[r2SCAN+rVV10] Bi6AtO12 (No. 148): total spin magnetic moment with spin-orbit coupling = 0.98 μB per formula unit
[r2SCAN+rVV10] La3SnAs (Pnma): total spin magnetic moment with spin-orbit coupling = 0.82 μB per formula unit
[DFT (r2SCAN)] Ba4Ir (No. 43): total spin magnetic moment with spin-orbit coupling = 0.69 μB per formula unit
[DFT (r2SCAN)] Ni5SbAs (No. 123): total spin magnetic moment with spin-orbit coupling = 0.00 μB per formula unit
[DFT (r2SCAN)] Sc4Ir3Ga (No. 123): total spin magnetic moment with spin-orbit coupling = 0.21 μB per formula unit
[r2SCAN+rVV10] Ca6AlSb2 (No. 189): total spin magnetic moment with spin-orbit coupling = 0.97 μB per formula unit
[DFT (r2SCAN)] BaAg2BiF8 (No. 31): total spin magnetic moment with spin-orbit coupling = 0.98 μB per formula unit
[DFT (r2SCAN)] Co3IrGa4 (No. 139): total spin magnetic moment with spin-orbit coupling = 0.36 μB per formula unit